DFT results

We ran PBE+D4 on zinc-blende AlP (space group F-43m) and found that its calculated lowest direct bandgap is 3.353 eV. In the lab, AlP (F-43m) shows a smallest direct gap of 3.6 eV (298 K, at zone centre).
When marcasite-type FeSe2 (space group Pnnm) ([001] axis strained uniaxially by +2%) is calculated with GLLB-SC, the calculated lowest direct bandgap is 1.624 eV.